Computed values

crystal; symmetry; case; theory; binding energy of the lowest direct exciton [eV]
CdPSe2S; C2/m; ultrathin sheet, thickness 1 layer; HSE06+BSE; 0.650